formula; space group; method; result
orthorhombic SiGe; Cmc2₁; GFN1-xTB (tight binding); "volume of the conventional unit cell 185.3 Å³; number of formula units Z 4"
cubic WOsGe; F-43m; r2SCAN meta-GGA; "volume of the conventional unit cell 206.3 Å³; number of formula units Z 4"
ErMn6Sn6; P6/mmm; r2SCAN meta-GGA; "volume of the conventional unit cell 249.2 Å³; number of atoms in the cell 13; volume per atom 19.17 Å³"
NaCr3Al4O12; R-3; PBE+U; "volume of the conventional unit cell (hexagonal axes) 565.2 Å³; number of formula units Z 3"
Cd8S7Se; P3m1; DFT (PBEsol); "volume of the conventional unit cell 400.2 Å³; number of atoms in the cell 16"
rutile-type CrO₂; -; DFT (PBE); "volume of the conventional unit cell (6 atoms) 57.72 Å³; volume per atom 9.620 Å³"
tetragonal ordered MgS₀.₂Se₀.₈; I-4; PET-MAD-S 1.6 (machine-learned potential); "volume of the conventional unit cell (20 atoms) 512.1 Å³; volume per atom 25.61 Å³"
tetragonal LuCu₂Si₂; I4/mmm; r2SCAN meta-GGA; volume of the conventional unit cell (10 atoms) 150.3 Å³